When SrGeMoO5 (space group #15) is calculated with r²SCAN+U, the energy above hull (E_hull) is 0.0 meV per atom and the crystal density is 5.19 g/cc.